Calculated properties

Ti5SbP2 [I4/mcm]; DFT (r2SCAN); reflectance (450 nm): 42 %; reflectance (550 nm): 49 %; reflectance (633 nm): 54 %; reflectance (650 nm): 54 %
PtRh2Mo [Ama2]; DFT (r2SCAN); reflectance (450 nm): 71 %; reflectance (550 nm): 66 %; reflectance (633 nm): 65 %; reflectance (650 nm): 65 %
AlY2SiC [P21/m]; DFT (r2SCAN); reflectance (450 nm): 44 %; reflectance (550 nm): 43 %; reflectance (633 nm): 45 %; reflectance (650 nm): 46 %
SnPd4SrP2 [P4/mmm]; DFT (r2SCAN); reflectance (450 nm): 40 %; reflectance (550 nm): 44 %; reflectance (633 nm): 57 %; reflectance (650 nm): 57 %